Calculated properties

crystal & space group & theory & estimated energy of the trivalent cerium 5d state below the bottom of the conduction band [eV] \\
\hline
RbLuO$_2$ & R-3m, No. 166 & r²SCAN+U, at the ground state's structure & 0.42 \\